First-principles data

NO2 (nitrogen dioxide) in No. 204, at 2 GPa / DD-RSH-CAM / computed smallest direct gap 7.491 eV
Si (silicon) in No. 12, +2.4% biaxial strain in the (010) plane / GW (G0W0 from PBE) / computed smallest direct gap 1.504 eV [expt.: unstrained Si (diamond, Fd-3m): smallest direct gap 3.35 eV (0 K, at zone centre)]
C6HI2N3O6 in No. 5, at 1.5 GPa / DD-RSH-CAM / computed smallest direct gap 3.889 eV
BaGa2In2O7 in R32 / DD-RSH-CAM / computed smallest direct gap 5.039 eV
C12H10Br2ZnN2O4 in No. 2 / HSE06+D3 / computed smallest direct gap 3.390 eV
SnSi3O8 in Pmmm, on the lattice of GeSi3O8 / DFT (PBEsol) / computed smallest direct gap 4.178 eV
InSc2YN4 in No. 99, +2.25% biaxial strain in the (001) plane / GW (G0W0 from r²SCAN) / computed smallest direct gap 1.434 eV
BiAs2InSe2Te4 in No. 6 / MVS / computed smallest direct gap 0.654 eV
ordered Mg0.2Zn0.8Se in No. 119, -3% biaxial strain in the (001) plane / DFT (PBEsol) / computed smallest direct gap 1.418 eV
Al5GaInSb7 in No. 160 / GW (G0W0 from r²SCAN) / computed smallest direct gap 1.194 eV
ZnPo in P63mc / B3PW91 / computed smallest direct gap 0.720 eV / energy relative to the zinc blende structure 6.38 meV/atom
Li2GeSe3 in No. 44 / PBEsol+D3 / computed smallest direct gap 0.685 eV